Calculated properties

| crystal | space group | functional | result |
|---|---|---|---|
| thallium copper titanium telluride (TlCuTiTe3) | P21/m | r2SCAN meta-GGA | volume of the conventional unit cell (12 atoms) 334.9 Å³ |
| tin sulfide (SnS) | P63mc | optB86b-vdW | volume of the conventional unit cell 104.8 Å³; number of formula units Z 2; volume per atom 26.19 Å³ |
| Zr6Ge2Al | P-62m | r2SCAN meta-GGA | volume of the conventional unit cell 186.2 Å³; number of atoms in the cell 9 |
| Sb2TeS2 | Pnma | r2SCAN+rVV10 | volume of the conventional unit cell 586.8 Å³; number of atoms in the cell 20; volume per atom 29.34 Å³ |
| InGaSn2O6 | R3 | DFT (PBEsol) | volume of the conventional unit cell (hexagonal axes) 379.3 Å³; number of atoms in the cell 30; volume per atom 12.64 Å³ |
| TaSiC2 | R3m | DFT (PBEsol) | volume of the conventional unit cell (hexagonal axes) 146.0 Å³; number of formula units Z 3 |
| lead zirconium oxide (PbZrO3) | R-3 | r2SCAN+rVV10 | volume of the conventional unit cell (hexagonal axes, 30 atoms) 492.8 Å³; volume per atom 16.43 Å³ |
| cadmium telluride (CdTe) | P42/mnm | r2SCAN meta-GGA | volume of the conventional unit cell (8 atoms) 297.0 Å³ |